Calculated properties

- Rh6In3AsS4 (P2): HSE06 magnetic moment per formula unit 0.00 μB
- Ag3VO4 (P-43n, cubic): r2SCAN+U total spin moment 0.00 μB per formula unit
- MgZn2(SO4)3 (I-4, tetragonal): r2SCAN net magnetic moment 0.00 μB per formula unit
- Tl5MnF9 (Pmc21, orthorhombic): PBE+U (remark: another spin order may be lower) magnetic moment per formula unit 3.0 μB
- Er4PSb3 (Cmmm, orthorhombic): PBEsol (remark: another spin order may be lower) net magnetic moment 10.68 μB/formula unit
- CrGa4 (C2/m, monoclinic): r2SCAN magnetic moment 0.00 μB/formula unit
- Ru2O3(SO3) (P-1, triclinic): r2SCAN+rVV10 magnetic moment 0.00 μB per formula unit
- Mg2GeO4 (Pnma): r2SCAN+U total magnetic moment 0.00 μB/formula unit